Computed values

DFT-r2SCAN predicts that C on O's site next to Sn on Hf's site in monoclinic HfO2 (P21/c) (remark: some electrons of C_O–Sn_Hf(-4) may be the host's own) has a metastable (3-/4-) thermodynamic transition level above the valence band edge of 4.65 eV.

DFT-HSE06 predicts that a C-for-Al substitution complexed with a C-for-O substitution in α-aluminium oxide (remark: a level of C_Al–C_O may be missing) has a metastable (3+/2+) thermodynamic transition level above the valence band edge of 3.57 eV, a metastable (3+/2+) thermodynamic transition level below the conduction band edge of 4.54 eV, a metastable (2+/+) thermodynamic transition level above the valence band edge of 2.72 eV, a metastable (2+/+) thermodynamic transition level below the conduction band edge of 5.39 eV, a metastable (+/0) thermodynamic transition level above the valence band edge of 2.95 eV and a metastable (+/0) thermodynamic transition level below the conduction band edge of 5.16 eV.

DFT-r2SCAN gives a Ca-for-Ga substitution complexed with the Ga self-interstitial in monoclinic gallia a metastable (+/0) thermodynamic transition level above the valence band edge of 2.83 eV.

DFT-HSE06 predicts that a F-for-O substitution complexed with an Y-for-Zr substitution in hafnium zirconate (Pc) (an ordered alloy) has a metastable (0/-) thermodynamic transition level above the valence band edge of 5.44 eV, a metastable (0/-) thermodynamic transition level below the conduction band edge of 0.14 eV, a metastable (-/2-) thermodynamic transition level above the valence band edge of 5.42 eV and a metastable (-/2-) thermodynamic transition level below the conduction band edge of 0.17 eV.

DFT-HSE06 predicts that a Sr-for-La substitution complexed with a La vacancy defect in hexagonal lanthanum(III) oxide (remark: the host may rearrange around Sr_La–v_La(0)) has a metastable (0/-) thermodynamic transition level above the valence band edge of 1.34 eV and a metastable (0/-) thermodynamic transition level below the conduction band edge of 3.96 eV.

DFT-r2SCAN gives a C-for-N substitution complexed with a Ca-for-Ga substitution in wurtzite gallium(III) nitride (P6₃mc) (remark: C_N–Ca_Ga(+4) may not be converged) a metastable (4+/3+) thermodynamic transition level above the valence band edge of 0.16 eV.

DFT-r2SCAN gives an As-for-Si substitution complexed with a P-for-C substitution in 4H-carborundum (remark: As_Si–P_C(+2) can rearrange into a lower defect) a metastable (2+/+) thermodynamic transition level above the valence band edge of 2.09 eV.

DFT-HSE06 predicts that Sn vacancy in rutile SnO2 (P42/mnm) (remark: the host may rearrange around v_Sn(-1); v_Sn can rearrange into a lower defect) has a metastable (-/2-) thermodynamic transition level above the valence band edge of 2.32 eV and a metastable (-/2-) thermodynamic transition level below the conduction band edge of 0.52 eV.

DFT-r2SCAN predicts that a Sn-for-In substitution complexed with an In vacancy defect in indium gallium zinc oxide (P2/m) (an ordered alloy) has a metastable (0/-) thermodynamic transition level above the valence band edge of 0.03 eV.

DFT-HSE06 predicts that a C-for-O substitution complexed with a Sr-for-Zr substitution in monoclinic zirconium oxide (P2₁/c) has a metastable (2-/3-) thermodynamic transition level above the valence band edge of 3.98 eV, a metastable (2-/3-) thermodynamic transition level below the conduction band edge of 1.23 eV, a metastable (3-/4-) thermodynamic transition level above the valence band edge of 3.78 eV and a metastable (3-/4-) thermodynamic transition level below the conduction band edge of 1.43 eV.